Calculated properties

Sr3CoNiO6 [R-3c] by PBE+U → unit cell volume (hexagonal axes) 865.3 Å³, number of formula units Z 6
chalcopyrite InLiSe2 by r2SCANh → unit cell volume 418.7 Å³, number of formula units Z 4
Zr3HfBa6O14 [Amm2, #38] by GGA-PBEsol → unit cell volume 753.0 Å³, number of atoms in the cell 48
Pd4LaBa5 [C2/m, #12] by r2SCAN meta-GGA → unit cell volume (Z = 2) 774.8 Å³, volume per atom 38.74 Å³
Zr4Pd4Li3Ag [Imm2] by PET-OMat-S (machine-learned potential) → unit cell volume (Z = 2) 422.4 Å³
Ta2CaO6 [R3, #146] by r2SCAN meta-GGA → unit cell volume (hexagonal axes) 354.2 Å³, number of formula units Z 3
fluorite-type Al2Pt by r2SCAN meta-GGA → unit cell volume (12 atoms) 206.1 Å³
TiSnO4 [Cmmm, #65] by GGA-PBE → unit cell volume 139.8 Å³, number of formula units Z 2